Computed values

Mn3VIn2B4 in Cm by SevenNet-0 (machine-learned potential) → conventional cell volume (20 atoms) 215.7 Å³
ordered Mg$_{0.2}$Zn$_{0.8}$O in P6$_3$mc by PBEsol → conventional cell volume 237.2 Å³, number of atoms in the cell 20, volume per atom 11.86 Å³
BiCl$_3$ in R3m by r2SCAN+rVV10 → conventional cell volume (hexagonal axes) 338.4 Å³, number of atoms in the cell 12
Mg4Zn4SeTe7 in Pmm2 by LDA → conventional cell volume 468.1 Å³, number of formula units Z 1
PbCd$_2$Hg$_2$Se$_5$ in I$\bar{4}$m2 by PBEsol → conventional cell volume (20 atoms) 607.1 Å³
ScRuMoO$_6$ in P$\bar{4}$2$_1$m by r2SCAN → conventional cell volume (18 atoms) 203.4 Å³
CH$_4$N$_2$Se in P2$_1$/c by MACE-MPA-0+D3(BJ) (machine-learned potential) (remark: doubtful: it relaxed to a cell whose proportions differ from the given one's by over 8%) → conventional cell volume 412.9 Å³, number of atoms in the cell 32
ZrFePt6 in P4/mmm by r2SCAN → conventional cell volume 123.8 Å³, number of atoms in the cell 8, volume per atom 15.48 Å³
Co$_2$Zn$_2$AlSn in Amm2 by MACE-MPA-0 (machine-learned potential) → conventional cell volume 193.1 Å³, number of atoms in the cell 12
IrCuAl4 in P4/mmm by r2SCAN → conventional cell volume 99.93 Å³, number of formula units Z 1
Cu5Ag in F-43m by r2SCAN → conventional cell volume 308.4 Å³, number of formula units Z 4
Li5Mg2Nb5Ag6Sn2 in P4/mmm by r2SCAN → conventional cell volume 351.4 Å³, number of atoms in the cell 20
Ba2Ge2Bi in P4/mbm by r2SCAN+rVV10 → conventional cell volume (Z = 2) 318.7 Å³, volume per atom 31.87 Å³
cubic CaTiO$_3$ in Pm$\bar{3}$m by PBE → conventional cell volume 58.78 Å³, number of atoms in the cell 5
DyHoCBr2 in P3m1 by r2SCAN+rVV10 → conventional cell volume 116.6 Å³, number of formula units Z 1
CuAu-ordered Ga$_{0.5}$Al$_{0.5}$As by PBEsol → conventional cell volume (4 atoms) 91.33 Å³
K$_2$PtAt$_6$ in I4/mmm by r2SCAN+rVV10 → conventional cell volume (Z = 2) 727.4 Å³, volume per atom 40.41 Å³
AuSbP$_2$ in I$\bar{4}$2d by r2SCAN → conventional cell volume (16 atoms) 381.1 Å³, volume per atom 23.82 Å³
Ti3Ag3Au in Cmcm by MACE-MPA-0 (machine-learned potential) → conventional cell volume (Z = 4) 484.7 Å³
MoSiB$_4$ in Immm by PET-OMat-S (machine-learned potential) → conventional cell volume (Z = 2) 104.4 Å³
PbSbF$_5$ in Cm by PBE0 → conventional cell volume 242.6 Å³, number of formula units Z 2
Ba$_2$WO$_5$ in Pnma by PBEsol → conventional cell volume (Z = 4) 482.6 Å³
Zn$_2$SeBr$_2$ in Cmc2$_1$ by HSE06+D3 → conventional cell volume (20 atoms) 520.4 Å³, volume per atom 26.02 Å³
Sc2In4O9 in P-3c1 by PBEsol → conventional cell volume 370.8 Å³, number of atoms in the cell 30, volume per atom 12.36 Å³